Compound  Symmetry  Functional  Density [g/cm³]  Energy above competing phases [meV/atom]  Cohesive energy [eV/atom]  States at Fermi level [per eV per atom]
In<sub>8</sub>La<sub>2</sub>Mg  P4/mmm  r²SCAN  6.84  25  3.05  0.42